Calculated properties

DFT (r2SCAN) predicts that monoclinic Hf$_{2}$Co [#12] has an absorption of a small sphere in water (400 to 700 nm) of 13 μm²/μm³ and an absorption of a small sphere in water (700 to 1350 nm) of 4.4 μm²/μm³. DFT (r2SCAN) predicts that orthorhombic YNiPb [#62] has an absorption of a small sphere in water (400 to 700 nm) of 15 μm²/μm³ and an absorption of a small sphere in water (700 to 1350 nm) of 6.7 μm²/μm³. DFT (r2SCAN) predicts that monoclinic CaY$_{2}$ScAs$_{4}$ [#10] has an absorption of a small sphere in water (400 to 700 nm) of 16 μm²/μm³ and an absorption of a small sphere in water (700 to 1350 nm) of 9.8 μm²/μm³. DFT (r2SCAN) predicts that rhombohedral Ca$_{4}$PdAgAu$_{2}$ [#166] has an absorption of a small sphere in water (400 to 700 nm) of 37 μm²/μm³ and an absorption of a small sphere in water (700 to 1350 nm) of 7.9 μm²/μm³. DFT (r2SCAN) gives Sc4HfN4 [R-3m] an absorption of a small sphere in water (400 to 700 nm) of 36 μm²/μm³ and an absorption of a small sphere in water (700 to 1350 nm) of 7.5 μm²/μm³. DFT (r2SCAN) gives orthorhombic Sc$_{2}$Ag$_{3}$In$_{3}$ [#47] an absorption of a small sphere in water (400 to 700 nm) of 22 μm²/μm³ and an absorption of a small sphere in water (700 to 1350 nm) of 5.7 μm²/μm³. DFT (r2SCAN) gives trigonal CaLa$_{3}$Al$_{8}$ [#156] an absorption of a small sphere in water (400 to 700 nm) of 13 μm²/μm³ and an absorption of a small sphere in water (700 to 1350 nm) of 4.3 μm²/μm³. DFT (r2SCAN) gives Ca2RhIr3Ga4 [P-4m2] an absorption of a small sphere in water (400 to 700 nm) of 17 μm²/μm³ and an absorption of a small sphere in water (700 to 1350 nm) of 5.0 μm²/μm³. DFT (r2SCAN) predicts that Cu2AuAl [P4/mmm] has an absorption of a small sphere in water (400 to 700 nm) of 22 μm²/μm³ and an absorption of a small sphere in water (700 to 1350 nm) of 2.0 μm²/μm³. DFT (r2SCAN) predicts that tetragonal YMgPt$_{6}$ [#123] has an absorption of a small sphere in water (400 to 700 nm) of 10 μm²/μm³ and an absorption of a small sphere in water (700 to 1350 nm) of 5.4 μm²/μm³. DFT (r2SCAN) gives tetragonal TaMn$_{3}$Rh$_{4}$ [#123] an absorption of a small sphere in water (400 to 700 nm) of 12 μm²/μm³ and an absorption of a small sphere in water (700 to 1350 nm) of 3.1 μm²/μm³. DFT (r2SCAN) gives monoclinic WMo$_{2}$Ga$_{8}$ [#12] an absorption of a small sphere in water (400 to 700 nm) of 5.9 μm²/μm³ and an absorption of a small sphere in water (700 to 1350 nm) of 1.7 μm²/μm³. DFT (r2SCAN) gives MgPt6Sn [P4/mmm] an absorption of a small sphere in water (400 to 700 nm) of 11 μm²/μm³ and an absorption of a small sphere in water (700 to 1350 nm) of 3.8 μm²/μm³. DFT (r2SCAN) gives CrNiRh6 [P4/mmm] an absorption of a small sphere in water (400 to 700 nm) of 8.1 μm²/μm³ and an absorption of a small sphere in water (700 to 1350 nm) of 2.0 μm²/μm³. r²SCAN+rVV10 gives rhombohedral ordered YTe$_{0.75}$Se$_{0.25}$ [#166] an absorption of a small sphere in water (400 to 700 nm) of 33 μm²/μm³ and an absorption of a small sphere in water (700 to 1350 nm) of 9.7 μm²/μm³. DFT (r2SCAN) gives orthorhombic LaPd$_{3}$Si [#74] an absorption of a small sphere in water (400 to 700 nm) of 19 μm²/μm³ and an absorption of a small sphere in water (700 to 1350 nm) of 5.2 μm²/μm³. DFT (r2SCAN) gives orthorhombic Pd$_{2}$CuGe [#63] an absorption of a small sphere in water (400 to 700 nm) of 20 μm²/μm³ and an absorption of a small sphere in water (700 to 1350 nm) of 6.3 μm²/μm³. DFT (r2SCAN) predicts that orthorhombic La$_{5}$N$_{4}$F [#71] has an absorption of a small sphere in water (400 to 700 nm) of 7.8 μm²/μm³ and an absorption of a small sphere in water (700 to 1350 nm) of 31 μm²/μm³. DFT (r2SCAN) predicts that orthorhombic U$_{2}$CoC$_{2}$H [#71] has an absorption of a small sphere in water (400 to 700 nm) of 13 μm²/μm³ and an absorption of a small sphere in water (700 to 1350 nm) of 5.9 μm²/μm³. DFT (r2SCAN) predicts that tetragonal YMg$_{9}$Cu$_{2}$ [#141] has an absorption of a small sphere in water (400 to 700 nm) of 13 μm²/μm³ and an absorption of a small sphere in water (700 to 1350 nm) of 2.8 μm²/μm³. DFT (r2SCAN) gives tetragonal SrLaB$_{12}$ [#123] an absorption of a small sphere in water (400 to 700 nm) of 6.4 μm²/μm³ and an absorption of a small sphere in water (700 to 1350 nm) of 20 μm²/μm³. r²SCAN+rVV10 predicts that tetragonal La$_{4}$YTe$_{5}$ [#139] has an absorption of a small sphere in water (400 to 700 nm) of 20 μm²/μm³ and an absorption of a small sphere in water (700 to 1350 nm) of 23 μm²/μm³. DFT (r2SCAN) gives BaAg3In3 [Pmmn] an absorption of a small sphere in water (400 to 700 nm) of 18 μm²/μm³ and an absorption of a small sphere in water (700 to 1350 nm) of 4.0 μm²/μm³. DFT (r2SCAN) predicts that PrNiIn [P-62m] has an absorption of a small sphere in water (400 to 700 nm) of 15 μm²/μm³ and an absorption of a small sphere in water (700 to 1350 nm) of 5.6 μm²/μm³.